r2SCAN run on EuMn2Si2 (I4/mmm) finished: cell volume V = 179.4 Å³, number of atoms in the cell = 10
r2SCAN run on Hf2NbB6 (P6/mmm) finished: volume of the conventional unit cell (9 atoms) = 86.68 Å³, volume per atom = 9.632 Å³
PBEsol run on CdZn7Te8 (P3m1) finished: cell volume V = 458.5 Å³, number of formula units Z = 1
PBE run on Cd2SeTe (R3m) finished: volume of the conventional unit cell (hexagonal axes) = 395.6 Å³, number of formula units Z = 3, volume per atom = 32.97 Å³
vdW-DF3-opt1 run on InGa5P5Sb (P3m1) finished: cell volume V (Z = 1) = 269.6 Å³
r2SCAN+SOC run on PtAu2In (I-4m2) finished: volume of the unit cell (8 atoms) = 139.2 Å³
r2SCAN run on CaLaAuSi3 (Amm2) finished: volume of the conventional unit cell = 528.8 Å³, number of atoms in the cell = 24
PBE run on Sr3Fe2Ni4P6 (Immm) finished: unit cell volume = 507.9 Å³, number of formula units Z = 2, volume per atom = 16.93 Å³
PBEsol run on tetragonal strontium titanium oxide (I4/mcm) finished: volume of the unit cell = 236.6 Å³, number of atoms in the cell = 20
TPSS run on HfZrTi2N4 (P4/mmm) finished: volume of the unit cell = 86.78 Å³, number of formula units Z = 1
r2SCAN run on Ca3Ir4Ge13 (Pm-3n) finished: unit cell volume (Z = 2) = 739.6 Å³, volume per atom = 18.49 Å³
PBEsol run on ZrTi5N6 (P4/mmm) finished: unit cell volume = 117.5 Å³, number of formula units Z = 1
r2SCAN+rVV10 run on Ag2Ti2VO6(PO4) (C2) finished: unit-cell volume = 381.8 Å³, number of atoms in the cell = 32, volume per atom = 11.93 Å³
PBEsol run on Sr3CaZr4N8 (C2/m) finished: cell volume V = 445.5 Å³, number of formula units Z = 2, volume per atom = 13.92 Å³
MACE-MPA-0 (machine-learned potential) run on Ti4IrAg (P4/mmm) finished: unit cell volume (6 atoms) = 98.23 Å³
PBEsol run on Ta3Ga2N (P4_132) finished: conventional cell volume = 335.7 Å³, number of formula units Z = 4
rVV10 run on α-iron disilicide finished: unit cell volume = 38.05 Å³, number of formula units Z = 1
r2SCAN run on lutetium oxysulphide (Lu2O2S) (P-3m1) finished: volume of the unit cell (5 atoms) = 76.80 Å³, volume per atom = 15.36 Å³
optB86b-vdW run on rutile HfO2 (P42/mnm) finished: conventional cell volume (6 atoms) = 75.07 Å³
r2SCAN run on Sc5MgRh6 (Immm) finished: unit-cell volume = 388.8 Å³, number of formula units Z = 2, volume per atom = 16.20 Å³
r2SCAN+rVV10 run on Ba2Zn2Sb2O (P6_3/mmc) finished: unit cell volume = 365.4 Å³, number of formula units Z = 2
r2SCAN run on RuPd (P4/nmm) finished: conventional cell volume = 56.91 Å³, number of formula units Z = 2
PET-OMat-S (machine-learned potential) run on Zr2Ir2Cu (C2/c) finished: unit cell volume (Z = 4) = 347.4 Å³
AM05 run on SrPdSn3 (I4mm) finished: cell volume V (10 atoms) = 261.3 Å³